Computed values

When the Li-Al compound LiAl [Fd-3m, #227] (on the lattice of LiZn) is calculated with optB86b-vdW, the B_0 is 73 GPa.